First-principles data

| Formula | Symmetry | Method | Result |
|---|---|---|---|
| Mg₂InWO₆ | No. 1 | r2SCAN+U | spontaneous magnetization 0.10 T |
| Ti2Co3Ni | R-3m | DFT-r2SCAN | spontaneous magnetization 0.44 T; Fermi-level spin polarization -34 % |
| La₃Pd₆Zn₂ | No. 229 | DFT-r2SCAN | spontaneous magnetization 0.033 T; Fermi-level spin polarization -13 % |
| CsCuMnCl₅ | No. 15 | r2SCAN+U+rVV10 | spontaneous magnetization 0.22 T |